According to r²SCAN+U, Ca2NiPoO6 in P21/c has a Ni-projected spin moment magnitude from a calculation with spin-orbit coupling of 1.67 μ_B.